1. Ba2HgTeO6 (space group R-3): r²SCAN heat of formation -1.93 eV/atom
2. triclinic Pu2CuAgO8 (space group P-1, triclinic): r2SCAN+U occupation n_4d per Ag atom 9.3, occupied Ag 4d band centre relative to the VBM -3.71 eV, occupation n_3d per Cu atom 9.2, occupied Cu 3d band centre relative to the VBM -2.61 eV, occupation n_6d per Pu atom 1.5, occupied Pu 6d band centre relative to the VBM -4.39 eV
3. rhombohedral Ti3Ag3S8 (space group R-3m, rhombohedral): r²SCAN Ag 4d partial density of states at the Fermi level per eV per Ag atom 0.28, Ti 3d partial density of states at the Fermi level per eV per Ti atom 0.25, S 3p partial density of states at the Fermi level per eV per S atom 0.37
4. YAg2Te3 (space group C2/m): r2SCAN+rVV10 average Bader charge of Ag 0.06 e, average Bader charge of Y 1.80 e, average Bader charge of Te -0.64 e